DFT results

MnReIr10 (C2/m) | HSE06 (remark: another spin order may be lower) | magnetic moment: 3.32 μB per formula unit
VCoB (Pnma) | PBEsol | magnetic moment: 0.00 μB per formula unit
Y3AgAu (Cmcm) | r2SCAN | magnetic moment: 0.00 μB per formula unit
TbInAs (P-6m2) | PBEsol (remark: another spin order may be lower) | magnetic moment: 5.72 μB per formula unit
L12 YPd3 (Pm-3m) | r2SCAN | magnetic moment: 0.00 μB per formula unit
Ba2Sb (I4/mmm) | r2SCAN+rVV10 (remark: the magnetic order is undecided) | magnetic moment: 0.34 μB per formula unit
Na2ThS3 (Immm) | HSEsol | magnetic moment: 0.00 μB per formula unit
LaAl2(BO3)3 (P321) | r2SCAN | magnetic moment: 0.00 μB per formula unit
NbOsSi (Ima2) | PBE | magnetic moment: 0.00 μB per formula unit
NiCr2ZrO6 (P-1) | r2SCAN+U | magnetic moment: 0.00 μB per formula unit
CdI2-type VCl2 | LDA (remark: in its own antiferromagnetic order) | magnetic moment: 0.00 μB per formula unit
MgMoO3(SeO3) (P21) | r2SCAN+rVV10 | magnetic moment: 0.00 μB per formula unit
Ge3Se2 (P-3m1) | r2SCAN+rVV10 | magnetic moment: 0.00 μB per formula unit
YAg3Zn2 (P6/mmm) | r2SCAN | magnetic moment: 0.00 μB per formula unit
CuFe3Ni3 (R3m) | mBEEF (remark: another spin order may be lower) | magnetic moment: 10.36 μB per formula unit
Tb4CdO4Cl6 (P-3m1) | vdW-DF-cx (remark: 4f moments left out) | magnetic moment: 0.00 μB per formula unit